{"compound": "MgHgS2", "space_group": "R-3m", "method": "MACE-MPA-0 (machine-learned potential)", "lowest zone-center optical phonon frequency (negative if imaginary) [1/cm]": 71.90}
{"compound": "IO2F", "space_group": "Cc", "system": "+3% biaxial strain in the (010) plane, other dimensions held", "method": "PBEsol+D3(BJ)", "remark": "doubtful: this method may have relaxed the cell to another structure than the given one; without LO-TO splitting", "highest optical phonon frequency at Γ [1/cm]": 779}